wurtzite GaP (P63mc) by CHGNet 0.3.0 (machine-learned potential) -> unit cell volume (Z = 2) 83.28 Å³
CrTcOF5 (#13) by r2SCAN+U -> unit cell volume (16 atoms) 198.6 Å³